Calculated properties

crystal, symmetry, method, result
Sr₇SiN₆, "Pbcn, #60", "a learned potential, harmonic, at constant volume, without any electrons' part, on a structure that the potential relaxed and DFT didn't", harmonic heat capacity at 298 K by a learned potential 293 J/(mol K)
Sr₃Nb₂CS₄, "C2/c, #15", "PET-OMat, harmonic, on a structure that the potential relaxed and DFT didn't", MLIP ratio of the top to the bottom of the first phonon gap (1 if gapless) 1.34; ZPE (MLIP) 38.9 meV atom⁻¹; vibrational contribution to the entropy at T = 298 K (ML potential) 311 J/(mol K)
Nd3MnAlS7, P63, r2SCAN, entropy of lattice vibrations at 50 K 36 J/(mol K); entropy of lattice vibrations at 100 K 116 J/(mol K); entropy of lattice vibrations at 200 K 262 J/(mol K); entropy of lattice vibrations at 298 K 365 J/(mol K); entropy of lattice vibrations at 600 K 564 J/(mol K); entropy of lattice vibrations at 1000 K 714 J/(mol K)
ErRh2Ge2, I4/mmm, r2SCAN, hull distance 0.0 meV atom⁻¹; total density of states (TDOS) at EF 0.47 per eV per atom; band-structure Sommerfeld coefficient γ_band 5.55 mJ/(mol K²); density ρ 10.04 g/cm^3
ordered Ba₀.₂₅Sr₂.₇₅AlO₄F, "P422, #89", r2SCAN, constant-volume heat capacity at 50 K 38.7 J/(mol K); constant-volume heat capacity at 100 K 96.3 J/(mol K); constant-volume heat capacity at 200 K 156.6 J/(mol K); constant-volume heat capacity at 298 K 183.6 J/(mol K); constant-volume heat capacity at 600 K 211.5 J/(mol K); constant-volume heat capacity at 1000 K 219.6 J/(mol K)
Nd₅Ru₁₉P₁₂, "P6̄2m, #189", r2SCAN, hull distance 0.0 meV atom⁻¹; total density of states (TDOS) at EF 0.45 per eV per atom; band-structure Sommerfeld coefficient γ_band 37.8 mJ/(mol K²); density ρ 9.16 g/cm^3
CaRu₂P₂, "I4/mmm, #139", PET-OMAD-S (machine-learned potential), average linear thermal expansion coefficient at room temperature 9.976 ppm/°C; thermodynamic Grüneisen parameter γth at room temperature 1.280; heat capacity at room temperature under constant pressure 111.30 J/(mol K); S(298.15 K) 123.45 J/(mol K)
Ti₂Ag₃, "P4/nmm, #129", PBEsol+DMFT, electronic specific-heat coefficient γ 17.580 mJ/(mol K²)